compound & space group & case & theory & remark & formation energy [eV] \\
\hline
LaB6 (lanthanum hexaboride) & Pm-3m, cubic & neutral vacant La site (VLa), La-rich chemical potentials & r²SCAN & - & 4.13 \\
ZrTi6Sn4 & R-3m, rhombohedral & neutral vacant Sn site (VSn) (10-fold site), 33-site supercell, all Δμ = 0 relative to the elemental phases & r2SCAN+D3(BJ)-ATM & - & 3.70 \\
D03 FeCo3 & - & neutral vacant Co site (VCo), 8c site (0.25, 0.25, 0.25), under Co-rich conditions & r²SCAN & - & 1.56 \\
InGa6P7 & R3, rhombohedral & neutral P-on-Ga antisite (PGa) (site 1 of 2), 28-site supercell, all Δμ = 0 relative to the elemental phases & HSE & doubtful: it includes the strain energy of another functional's geometry & 3.33 \\
MoRhPt & I4mm, tetragonal & neutral vacant Pt site (VPt), 27-site supercell, all Δμ = 0 relative to the elemental phases & r²SCAN & - & 2.65 \\
CaTa2O6 (calcium metatantalate) & Pnma, orthorhombic & neutral vacant Ta site (VTa), Ta-rich chemical potentials & r²SCAN & - & 15.58 \\
ScHfPt4In2 & P-6m2, hexagonal & neutral In-on-Pt antisite (InPt) (next to 1 Hf, 3 In, 4 Pt and 3 Sc), 32-site supercell, all Δμ = 0 relative to the elemental phases & HSE & doubtful: it includes the strain energy of another functional's geometry & 1.05 \\
K3Dy2YTe6 & C2/m & neutral Dy vacancy, Dy-rich & r2SCAN+rVV10 & - & 7.42 \\
Ca3IrO6 & R-3, rhombohedral & neutral vacant O site (VO), O-rich chemical potentials & r²SCAN & - & 3.40 \\
ordered Hg0.125Cd0.875Te & F-43m, cubic & neutral vacant Te site (VTe), in the tellurium-rich limit, 16e position at fractional coordinates 0.87, 0.87, 0.87 & r2SCAN+rVV10 & ends as Hg on Te's site beside a vacancy of Hg & 2.17 \\
CsScHgF6 & P312, trigonal & neutral Kr in an interstitial position (Kr(i)), 27-site supercell, all Δμ = 0 relative to the elemental phases & DFT-LDA & doubtful: it includes the strain energy of another functional's geometry & 0.63 \\
Ba5RhAu2 & Pbam, orthorhombic & neutral vacant Ba site (VBa) (next to 2 Rh), 32-site supercell, all Δμ = 0 relative to the elemental phases & SevenNet-0 (machine-learned potential) & - & 1.37 \\
La2TaVO6 & P21/c & neutral O vacancy, O-rich & r²SCAN & - & 5.73 \\
Y5Ir2In4 & Pbam, orthorhombic & neutral In-on-Ir antisite (InIr), 44-site supercell, all Δμ = 0 relative to the elemental phases & r²SCAN & - & 1.12 \\
Sn2Ge7C3 & Cm & neutral Ge vacancy (site 1 of 7), 48-atom cell, from the pure elements & r2SCAN+SOC & doubtful: it includes the strain energy of another functional's geometry & 1.99 \\
YTi3Pd12 & P4/mmm & neutral Pd-on-Ti antisite (site 1 of 2), 32-atom cell, from the pure elements & r²SCAN & - & 2.56 \\
ordered Sn0.2Ge0.8S0.4Te0.6 & Cm, monoclinic & neutral vacant Te site (VTe) (site 3 of 3), 30-site supercell, all Δμ = 0 relative to the elemental phases & revTPSS & doubtful: it includes the strain energy of another functional's geometry & 2.03 \\
Yb2SnGe2 & P4/mbm, tetragonal & neutral vacant Ge site (VGe), 30-site supercell, all Δμ = 0 relative to the elemental phases & PET-OMat-S (machine-learned potential) & - & 1.12 \\
Ta5BGe3 & P63/mcm, hexagonal & neutral vacant Ta site (VTa) (8-fold site), 36-site supercell, all Δμ = 0 relative to the elemental phases & r2SCAN+D3(BJ) & - & 0.90 \\
MgLa7 & Fm-3m, cubic & neutral vacant La site (VLa) (next to 12 La), 32-atom supercell, Mg-rich conditions & GGA-PBEsol & - & 1.79 \\
Nb4N5 & I4/m, tetragonal & neutral vacant N site (VN), N-rich environment, lattice site 8h, frac. coords 0.19 0.59 0 & r²SCAN & - & 2.44 \\
Lu5Si3O & Fmmm, orthorhombic & neutral vacant O site (VO), 36-site supercell, all Δμ = 0 relative to the elemental phases & r2SCAN+D4 & - & 6.55 \\
Ta4WRu3 & I4/mmm & neutral W vacancy, 32-atom cell, from the pure elements & r2SCAN-L & doubtful: it includes the strain energy of another functional's geometry & 1.51 \\
ThHf4C5 & R-3m, rhombohedral & neutral vacant C site (VC), C-rich chemical potentials & r²SCAN & - & 0.33 \\
SrNiP2O7 & P21/c, monoclinic & neutral vacant O site (VO), in the oxygen-rich limit, 4e position at fractional coordinates 0.32, 0.12, 0.55 & r2SCAN+U & - & 4.42 \\
K2Li2PbO4 & C2/m, monoclinic & neutral interstitial Li (Li(i)), 27-site supercell, all Δμ = 0 relative to the elemental phases & DFT-LDA & doubtful: it includes the strain energy of another functional's geometry & -1.12 \\
Au4Cu & I4/mmm, tetragonal & neutral vacant Au site (VAu) (next to 12 Au), 25-atom supercell, Au-rich conditions & r²SCAN & - & 0.45 \\
Sr2Ca6IrPd & Fm-3m, cubic & neutral interstitial Pd (Pd(i)), 30-site supercell, all Δμ = 0 relative to the elemental phases & r2SCAN+SOC & doubtful: it includes the strain energy of another functional's geometry & -0.84 \\
Au2InGa2 & P63/mmc, hexagonal & neutral vacant Au site (VAu), 30-site supercell, all Δμ = 0 relative to the elemental phases & r²SCAN & - & 1.43 \\
Mg21Ti6O26 & Fm-3m, cubic & neutral vacant Ti site (VTi), Ti-rich chemical potentials & r²SCAN & - & 0.88 \\
CeC3O6H3 & R3m, rhombohedral & neutral vacant C site (VC), 26-site supercell, all Δμ = 0 relative to the elemental phases & GGA-PBEsol & - & 0.80 \\
Y2Pt3PdGe4 & P-4m2, tetragonal & neutral vacant Pt site (VPt) (4-fold site), 30-site supercell, all Δμ = 0 relative to the elemental phases & OFR2 & doubtful: it includes the strain energy of another functional's geometry & 1.83 \\